Simulation summary

crystal  symmetry  observed  theory  result
orthorhombic Cu2ThP2  Pnma, no. 62  -  DFT (r2SCAN)  mass density 8.18 g/cm3; energy relative to competing phases -93 meV per atom; cohesive energy of the solid 5.00 eV atom⁻¹; DOS at the Fermi level 0.09 per eV per atom
tetragonal GaVO4 (gallium vanadate)  I-4, no. 82  -  DFT-PBE  mass density 2.44 g/cm3; energy relative to competing phases -42 meV per atom; cohesive energy of the solid 5.56 eV atom⁻¹
trigonal Pd2KSe3  P-3m1, no. 164  -  DFT (r2SCAN)  mass density 5.24 g/cm3; energy relative to competing phases 5 meV per atom; cohesive energy of the solid 3.47 eV atom⁻¹
cubic InOsLa3  Pm-3m, no. 221  -  DFT (r2SCAN)  mass density 7.05 g/cm3; cohesive energy of the solid 4.76 eV atom⁻¹; DOS at the Fermi level 0.95 per eV per atom
Mg8SiGe3  Pm-3m  -  DFT-PBEsol  mass density 2.854 g/cm3; mean nearest-neighbor separation 2.747 Å; a-axis lattice constant 6.352 Å; mean bond length at the Si site for 8-fold coordination 2.745 Å; mean bond length at the Ge site for 8-fold coordination 2.752 Å
monoclinic CaSr2Br6  P21/c, no. 14  -  r²SCAN+rVV10  mass density 4.02 g/cm3; energy relative to competing phases 15 meV per atom; cohesive energy of the solid 4.02 eV atom⁻¹
NiCrF5  C2/c  -  r²SCAN+U  mass density 3.99 g/cm3; energy relative to competing phases 84 meV per atom
SbOCl3  P-1  -  r²SCAN+D4  mass density 3.37 g/cm3; energy relative to competing phases 31 meV per atom
orthorhombic V3C2  Cmcm, no. 63  -  DFT (r2SCAN)  mass density 6.06 g/cm3; energy relative to competing phases 27 meV per atom; cohesive energy of the solid 6.44 eV atom⁻¹; DOS at the Fermi level 0.45 per eV per atom
tetragonal ZnPt5Mn2  P4/mmm, no. 123  -  DFT (r2SCAN)  mass density 16.28 g/cm3; energy relative to competing phases 44 meV per atom; cohesive energy of the solid 5.10 eV atom⁻¹; DOS at the Fermi level 0.34 per eV per atom
Ni3Fe2TiO8  R-3m  -  DFT (r2SCAN)  mass density 5.38 g/cm3; energy relative to competing phases -5 meV per atom; cohesive energy of the solid 5.47 eV atom⁻¹
tetragonal NaBH4 (sodium tetrahydroborate)  P42/nmc, no. 137  NaBH4 (cubic, Fm-3m): density 1.074 g/cm³ (293 K)  DFT (r2SCAN)  mass density 1.17 g/cm3; energy relative to competing phases -84 meV per atom; cohesive energy of the solid 3.15 eV atom⁻¹